Crystal & Space group & Functional & Volume of the conventional unit cell (10 atoms) [Å³] \\
\hline
CoHf2N2 & I4/mmm & DFT (r2SCAN) & 116.6 \\